When TiRuNiAl (F-43m) is calculated with WC (remark: doubtful: the average over energy may be far from the value at the Fermi level itself, and can even change the other way), the density of states within about 0.2 eV of the Fermi level is 0.741 states/eV per atom.
We ran DFT (LDA) on the (100) facet of U2Pt2In (P4_2/mnm) (d_slab = 11.1 Å) and found that its density of states within about 0.2 eV of the Fermi level is 2.573 states/eV per atom, its spin polarisation near the Fermi level is 52.89 % and its largest spin moment on one atom is 2.117 μB.